{"formula": "YZn2Ga2", "sg": "I4/mmm", "xc": "r²SCAN", "unit cell volume [Å³]": 179.1, "number of atoms in the cell": 10}
{"formula": "LaRhSn3", "sg": "I4mm", "xc": "vdW-DF-cx", "unit cell volume (Z = 2) [Å³]": 250.5}